DFT results

Within r²SCAN, SrAg6As2 [P4/mmm, No. 123] (at 12 GPa) is found to have a change in volume of -11.01 %.
CdMn3Se2Te2 [R3m, No. 160] (at 1.5 GPa) was studied in PBEsol (remark: not the ground state), where its change in volume equals -3.609 %.
Within HSE06, PbGe3Te4 [R3m, No. 160] (at 1 GPa) is found to have a change in volume of -3.259 %.
Al6Si5 [R-3c, No. 167] (at 10 GPa) was studied in HSE06, where its change in volume equals -9.369 %.
r-TiAl2 (at 15 GPa) was studied in r²SCAN, where its change in volume equals -9.857 %.